{"formula": "Mg2PN3", "sg": "Cmc21", "xc": "r2SCAN", "axial strain ε_a (%) at a volume strain of 1%": 0.26, "Δb/b (%) per 1% ΔV/V": 0.24, "percent change in lattice parameter c per 1% change in volume": 0.49}
{"formula": "Sn3Se2S2", "sg": "C2/m", "xc": "r2SCAN+rVV10", "axial strain ε_a (%) at a volume strain of 1%": 0.52, "Δb/b (%) per 1% ΔV/V": 0.08, "percent change in lattice parameter c per 1% change in volume": 0.42}
{"formula": "Gd2Mo3O12", "sg": "C2/c", "xc": "r2SCAN", "axial strain ε_a (%) at a volume strain of 1%": 0.45, "Δb/b (%) per 1% ΔV/V": 0.44, "percent change in lattice parameter c per 1% change in volume": 0.15}
{"formula": "BaSc2Si3O10", "sg": "P21/m", "xc": "r2SCAN", "axial strain ε_a (%) at a volume strain of 1%": 0.31, "Δb/b (%) per 1% ΔV/V": 0.41, "percent change in lattice parameter c per 1% change in volume": 0.23}
{"formula": "Ga2MoO6", "sg": "P42/mnm", "xc": "r2SCAN", "axial strain ε_a (%) at a volume strain of 1%": 0.39, "percent change in lattice parameter c per 1% change in volume": 0.22}
{"formula": "3R-CuAlO2", "xc": "r2SCAN", "axial strain ε_a (%) at a volume strain of 1%": 0.41, "percent change in lattice parameter c per 1% change in volume": 0.18}
{"formula": "orthorhombic MoRuP", "xc": "r2SCAN", "axial strain ε_a (%) at a volume strain of 1%": 0.40, "Δb/b (%) per 1% ΔV/V": 0.32, "percent change in lattice parameter c per 1% change in volume": 0.28}
{"formula": "C49 ZrSi2", "xc": "r2SCAN", "axial strain ε_a (%) at a volume strain of 1%": 0.28, "Δb/b (%) per 1% ΔV/V": 0.47, "percent change in lattice parameter c per 1% change in volume": 0.24}